DFT results

According to DFT (r2SCAN), Ca6Sn2O (space group Fm-3m) has a number of electrons outside the atoms per formula unit of 0.99.

According to r²SCAN+rVV10, the (0001) surface of RbTbSe2 (space group R-3m) (ending in half a plane of Rb over Se, from the bulk band edges) (remark: The ionisation energy lies outside the usual range, so it may be wrong; 4f levels left out) has a surface ionization energy of 1.8 eV.

At the DFT (r2SCAN) level, α-F$_2$Pb (space group Pnma) shows a hull distance of 0.0 meV/atom, an atomisation energy per atom of 4.08 eV per atom, a mass per unit volume of 8.50 g cm⁻³ and a formation energy E$_f$ calculated with spin–orbit coupling (SOC) of -2.431 eV per atom. In experiments on it, the cohesive energy is 244.2 kcal/mol, or 3.53 eV per atom (PbCl2 type), the density is 8.24 g/cm³ (α, orthorhombic) and the formation enthalpy is -664 kJ/mol (orthorhombic).

At the DFT (r2SCAN) level, CoNb$_2$NiV$_2$ (space group Amm2) shows a second-order elastic constant C$_{11}$ of 321 GPa, a second-order elastic constant C$_{12}$ of 145 GPa, a second-order elastic constant C$_{13}$ of 156 GPa, a second-order elastic constant C$_{22}$ of 302 GPa, a second-order elastic constant C$_{23}$ of 134 GPa and a second-order elastic constant C$_{33}$ of 274 GPa.

At the DFT (r2SCAN) level, AlAu$_4$Mg$_2$Y (space group R$\bar{3}$m) shows a second-order elastic constant C$_{11}$ of 167 GPa, a second-order elastic constant C$_{12}$ of 67.7 GPa, a second-order elastic constant C$_{13}$ of 77.2 GPa, a second-order elastic constant C$_{33}$ of 99.6 GPa, a second-order elastic constant C$_{44}$ of 35.9 GPa and a second-order elastic constant C$_{14}$ of -12.0 GPa.

According to DFT (r2SCAN), LaP$_2$PdRh (space group P4/nmm) has an enthalpy of formation of -1.2 eV per atom.

According to DFT (PBEsol), Co$_2$P$_2$Sm (space group I4/mmm) (-1.6% uniaxial strain parallel to [001]) has a unit-cell edge length a of 3.818 angstrom, a lattice constant c of 9.469 angstrom, a mass per unit volume of 7.942 g cm⁻³, a ⟨d$_{NN}$⟩ of 2.370 angstrom, a minimum distance from Sm to its nearest neighbors of 2.969 angstrom and a maximum first-shell bond length around samarium of 3.041 angstrom.

At the r²SCAN+D3(BJ) level, P on the O site in infinite-layer CaCuO$_2$ (site fraction 1/16) shows a substitution energy E$_{sub}$ of 6.1 eV.

According to r²SCAN+D3(BJ), NbSn2S2Se4 (space group P3m1) (+2.4% biaxial strain in the (0001) plane, other dimensions held) has a D(E) averaged from about 0.2 eV below to about 0.2 eV above E$_F$ of 0.626 states/eV per atom, a strain energy per atom of 13.90 meV/atom and an avg. in-plane stress (+ = tension) of 3.756 GPa.

At the r²SCAN+rVV10 level, In$_2$Se$_3$Si (space group P$\bar{1}$) shows a mass per unit volume of 4.96 g cm⁻³, a decomposition energy (negative if stable) of 149 meV/atom and an atomisation energy per atom of 3.47 eV per atom.

At the DFT (r2SCAN) level, Ni$_3$Pt$_3$Rh (space group R$\bar{3}$) shows a magnetization M of 0.7 μB per atom.

At the DFT (r2SCAN) level, Ni$_2$Y$_2$Zn$_{15}$ (space group R$\bar{3}$m) shows an unscreened plasma frequency of 3.85 eV, a root-mean-square Fermi velocity of 4.51 ×10⁵ m/s, a λ × ρ$_0$ of 16.4 ×10⁻¹⁶ Ω m², a minimum plasma energy ħω_p of 3.41 eV, a highest plasma frequency ω$_p$ in any direction of 4.60 eV and a ρλ along the most favorable axis of 11.9 ×10⁻¹⁶ Ω m².